crystal  space group  theory  result
Ta5Mo3  P4/mmm, tetragonal  DFT-r2SCAN  energy above hull 0.0 meV/atom; cohesive energy 7.25 eV/atom; states at Fermi level 0.88 per eV per atom; unenhanced Sommerfeld coefficient 16.64 mJ/(mol K²); density 14.59 g/cm³; formation energy with spin-orbit coupling -0.178 eV/atom
Ba2YZrO6  Fm-3m, cubic  DFT-r2SCAN  energy above hull 92 meV/atom; cohesive energy 6.37 eV/atom; states at Fermi level 0.50 per eV per atom; unenhanced Sommerfeld coefficient 11.9 mJ/(mol K²); density 5.70 g/cm³
Ti3ZnCN  P-3m1, trigonal  DFT-r2SCAN  energy above hull 68 meV/atom; cohesive energy 5.74 eV/atom; states at Fermi level 0.42 per eV per atom; unenhanced Sommerfeld coefficient 5.94 mJ/(mol K²); density 5.33 g/cm³
LaYCuGa  F-43m  DFT-r2SCAN  energy above hull 86 meV/atom; cohesive energy 4.09 eV/atom; states at Fermi level 0.68 per eV per atom; unenhanced Sommerfeld coefficient 6.36 mJ/(mol K²); density 6.23 g/cm³
Sc3CNS  P-3m1  DFT-r2SCAN  energy above hull 120 meV/atom; cohesive energy 6.21 eV/atom; states at Fermi level 0.27 per eV per atom; unenhanced Sommerfeld coefficient 3.78 mJ/(mol K²); density 3.84 g/cm³
Ca2Pd3As3  Immm  DFT-r2SCAN  energy above hull 0.0 meV/atom; cohesive energy 4.05 eV/atom; states at Fermi level 0.32 per eV per atom; unenhanced Sommerfeld coefficient 6.08 mJ/(mol K²); density 6.56 g/cm³
Ti2PtZn2  I4/mmm, tetragonal  DFT-r2SCAN  energy above hull 73 meV/atom; cohesive energy 4.12 eV/atom; states at Fermi level 0.42 per eV per atom; unenhanced Sommerfeld coefficient 4.90 mJ/(mol K²); density 9.27 g/cm³; formation energy with spin-orbit coupling -0.517 eV/atom
TaMn2Ga5  I4/mmm, tetragonal  DFT-r2SCAN  energy above hull 62 meV/atom; cohesive energy 3.74 eV/atom; states at Fermi level 0.41 per eV per atom; unenhanced Sommerfeld coefficient 7.68 mJ/(mol K²); density 9.03 g/cm³; formation energy with spin-orbit coupling -0.162 eV/atom
CoRh2Pt  I-4m2, tetragonal  DFT-r2SCAN  energy above hull 29 meV/atom; cohesive energy 5.36 eV/atom; states at Fermi level 0.99 per eV per atom; unenhanced Sommerfeld coefficient 9.36 mJ/(mol K²); density 14 g/cm³; formation energy with spin-orbit coupling -0.041 eV/atom
YAu6Ga2  C2/m, monoclinic  DFT-r2SCAN  energy above hull 84 meV/atom; cohesive energy 3.73 eV/atom; states at Fermi level 0.34 per eV per atom; unenhanced Sommerfeld coefficient 7.29 mJ/(mol K²); density 13.56 g/cm³; formation energy with spin-orbit coupling -0.367 eV/atom
AgCu2PdCl8  P2/m, monoclinic  r²SCAN+rVV10  energy above hull 44 meV/atom; cohesive energy 2.90 eV/atom; states at Fermi level 0.29 per eV per atom; unenhanced Sommerfeld coefficient 8.3 mJ/(mol K²); density 3.85 g/cm³
Ni2Pd  Fd-3m, cubic  DFT-r2SCAN  energy above hull 81 meV/atom; cohesive energy 4.40 eV/atom; states at Fermi level 1.39 per eV per atom; unenhanced Sommerfeld coefficient 9.81 mJ/(mol K²); density 10.23 g/cm³
La3MoC3  Cmcm, orthorhombic  DFT-r2SCAN  energy above hull 24 meV/atom; cohesive energy 6.00 eV/atom; states at Fermi level 0.27 per eV per atom; unenhanced Sommerfeld coefficient 4.55 mJ/(mol K²); density 6.48 g/cm³
Zr3PdZn2  P4/mmm, tetragonal  DFT-r2SCAN  energy above hull 44 meV/atom; cohesive energy 4.42 eV/atom; states at Fermi level 0.64 per eV per atom; unenhanced Sommerfeld coefficient 9.06 mJ/(mol K²); density 7.67 g/cm³
YV2Al20  Fd-3m, cubic  DFT-r2SCAN  energy above hull 0.0 meV/atom; cohesive energy 3.92 eV/atom; states at Fermi level 0.35 per eV per atom; unenhanced Sommerfeld coefficient 18.9 mJ/(mol K²); density 3.25 g/cm³
SrMg2Zn2Ge2  R-3m, rhombohedral  DFT-r2SCAN  energy above hull 132 meV/atom; cohesive energy 2.58 eV/atom; states at Fermi level 0.20 per eV per atom; unenhanced Sommerfeld coefficient 3.22 mJ/(mol K²); density 4.74 g/cm³
BaNdMn2O5  P4/mmm, tetragonal  DFT-r2SCAN  energy above hull 0.0 meV/atom; states at Fermi level 0.08 per eV per atom; unenhanced Sommerfeld coefficient 1.80 mJ/(mol K²); density 6.52 g/cm³; net moment without 4f moments 0.00 μB per formula unit
Sc3P2Se  P6_3/mmc, hexagonal  DFT-r2SCAN  energy above hull 0.0 meV/atom; cohesive energy 5.39 eV/atom; states at Fermi level 0.25 per eV per atom; unenhanced Sommerfeld coefficient 3.60 mJ/(mol K²); density 3.94 g/cm³
Sr6IrPt  Amm2  r²SCAN+rVV10  energy above hull 29 meV/atom; cohesive energy 3.50 eV/atom; states at Fermi level 0.60 per eV per atom; unenhanced Sommerfeld coefficient 11.36 mJ/(mol K²); density 5.18 g/cm³; formation energy with spin-orbit coupling -0.299 eV/atom
LiAu2Zn2  C2/m, monoclinic  DFT-r2SCAN  energy above hull 4 meV/atom; cohesive energy 2.64 eV/atom; states at Fermi level 0.25 per eV per atom; unenhanced Sommerfeld coefficient 2.90 mJ/(mol K²); density 11.69 g/cm³; formation energy with spin-orbit coupling -0.382 eV/atom
Ba3Np2N6  I4/mmm, tetragonal  DFT-r2SCAN  energy above hull 65 meV/atom; cohesive energy 5.06 eV/atom; states at Fermi level 0.40 per eV per atom; unenhanced Sommerfeld coefficient 10.2 mJ/(mol K²); density 7.84 g/cm³; formation energy with spin-orbit coupling -1.151 eV/atom
Ba4SbTeI2  P2/m  r²SCAN+rVV10  energy above hull 0.0 meV/atom; cohesive energy 3.92 eV/atom; states at Fermi level 0.31 per eV per atom; unenhanced Sommerfeld coefficient 5.92 mJ/(mol K²); density 5.02 g/cm³; formation energy with spin-orbit coupling -1.778 eV/atom
Y2CoB6  Pbam, orthorhombic  DFT-r2SCAN  energy above hull 34 meV/atom; cohesive energy 6.17 eV/atom; states at Fermi level 0.20 per eV per atom; unenhanced Sommerfeld coefficient 4.23 mJ/(mol K²); density 5.32 g/cm³
RhPd3As8  R-3  DFT-r2SCAN  energy above hull 17 meV/atom; cohesive energy 3.77 eV/atom; states at Fermi level 0.37 per eV per atom; unenhanced Sommerfeld coefficient 10.3 mJ/(mol K²); density 7.83 g/cm³